Calculated properties

| Formula | Symmetry | Theory | Spectral reflectance R(λ) at 450 nm [%] | Spectral reflectance R(λ) at 550 nm [%] | Spectral reflectance R(λ) at 633 nm [%] | Spectral reflectance R(λ) at 650 nm [%] |
|---|---|---|---|---|---|---|
| GaPt₃Y₂Si₄ | P-4m2 | r2SCAN meta-GGA | 47 | 44 | 48 | 48 |
| InBiS₂ | R-3m | r²SCAN+rVV10 | 40 | 42 | 29 | 26 |
| Al₂Rh₃Hf | P4/mmm | r2SCAN meta-GGA | 44 | 55 | 55 | 55 |
| HfSc₅N₄ | C2/m | r2SCAN meta-GGA | 27 | 46 | 50 | 51 |
| Au₄Ag₅Pt₂ | P2/m | r2SCAN meta-GGA | 57 | 63 | 64 | 65 |
| Pt₄Ir | I4/m | r2SCAN meta-GGA | 75 | 77 | 79 | 80 |
| Zn₈Ni₄Sc | I4/mmm | r2SCAN meta-GGA | 56 | 55 | 52 | 52 |
| SnNiCoHf | F-43m | r2SCAN meta-GGA | 43 | 44 | 40 | 43 |
| PdTi₂C | R-3m | r2SCAN meta-GGA | 45 | 44 | 43 | 43 |
| Au2RhIn | P4/mmm | r2SCAN meta-GGA | 44 | 47 | 51 | 51 |
| Rh₄Mg₂La₂B | I4/mmm | r2SCAN meta-GGA | 44 | 52 | 54 | 54 |
| Ta2Nb5 | R-3m | r2SCAN meta-GGA | 53 | 49 | 50 | 52 |
| Mo₂W₅Nb | I4/mmm | r2SCAN meta-GGA | 55 | 57 | 59 | 59 |
| Sc8Ni2Rh | C2/m | r2SCAN meta-GGA | 45 | 46 | 49 | 49 |
| AlIn₄Ca₅ | P4/mmm | r2SCAN meta-GGA | 60 | 55 | 67 | 66 |
| AlMg₃ | Imm2 | r2SCAN meta-GGA | 89 | 88 | 88 | 88 |
| Sr2ScPd4Sn3 | P-4m2 | r2SCAN meta-GGA | 50 | 48 | 55 | 55 |
| Ga₅RhLi | P4/mmm | r2SCAN meta-GGA | 60 | 67 | 64 | 64 |
| Y₂SiTe | R-3m | r²SCAN+rVV10 | 33 | 35 | 39 | 39 |
| NaCl-type ThP | - | r2SCAN meta-GGA | 26 | 19 | 15 | 16 |
| GaCu₇Si₂ | I4/mmm | r2SCAN meta-GGA | 29 | 83 | 89 | 89 |
| In₄Ba₃Ge₂ | C2/m | r2SCAN meta-GGA | 44 | 43 | 46 | 46 |
| Cu6Zn8Al | R-3 | r2SCAN meta-GGA | 49 | 69 | 66 | 68 |
| Pt₂Zr₄N | Fd-3m | r2SCAN meta-GGA | 43 | 44 | 49 | 48 |
| GaZn₂Ti₂ | Cmmm | r2SCAN meta-GGA | 50 | 51 | 57 | 58 |
| SnIn₂Ag₅ | I4/mmm | r2SCAN meta-GGA | 75 | 78 | 77 | 77 |
| SnCuPt₃ | C2/c | r2SCAN meta-GGA | 48 | 55 | 59 | 60 |
| Pt₂RuY₅ | Pbam | r2SCAN meta-GGA | 47 | 48 | 50 | 51 |
| AlAuCa₂ | Amm2 | r2SCAN meta-GGA | 50 | 63 | 66 | 67 |
| antiperovskite ZnNi₃C | - | r2SCAN meta-GGA | 40 | 47 | 50 | 50 |
| Bi₂La₃Te | Immm | r²SCAN+rVV10 | 36 | 36 | 35 | 35 |
| Zn₄Cu₅Ta | P4/mmm | r2SCAN meta-GGA | 38 | 57 | 79 | 81 |